Calculated properties

Crystal; Space group; Functional; Remark; Result
MnBaTeO₆; P312; r2SCAN+U; without scattering by spins; "lattice thermal conductivity along a at 300 K by the Boltzmann equation in r2SCAN+U 9.80 W/(m K); lattice thermal conductivity along b at 300 K by the Boltzmann equation in r2SCAN+U 9.80 W/(m K); lattice thermal conductivity along c at 300 K by the Boltzmann equation in r2SCAN+U 4.71 W/(m K); lattice thermal conductivity in its best direction at 300 K by the Boltzmann equation in r2SCAN+U 9.80 W/(m K); mean lattice thermal conductivity with one isotope of each element at 300 K by the Boltzmann equation in r2SCAN+U 8.19 W/(m K)"
NiMg₂O₃; C2/m; r2SCAN+U; without scattering by spins; "lattice thermal conductivity along a at 300 K by the Boltzmann equation in r2SCAN+U 26.45 W/(m K); lattice thermal conductivity along b at 300 K by the Boltzmann equation in r2SCAN+U 22.61 W/(m K); lattice thermal conductivity along c at 300 K by the Boltzmann equation in r2SCAN+U 24.86 W/(m K); lattice thermal conductivity in its best direction at 300 K by the Boltzmann equation in r2SCAN+U 27.02 W/(m K); mean lattice thermal conductivity with one isotope of each element at 300 K by the Boltzmann equation in r2SCAN+U 25.40 W/(m K)"
TiFe₂O₅; Cmcm; r2SCAN+U; without scattering by spins; "lattice thermal conductivity along a at 300 K by the Boltzmann equation in r2SCAN+U 9.00 W/(m K); lattice thermal conductivity along b at 300 K by the Boltzmann equation in r2SCAN+U 8.12 W/(m K); mean lattice thermal conductivity with one isotope of each element at 300 K by the Boltzmann equation in r2SCAN+U 9.45 W/(m K)"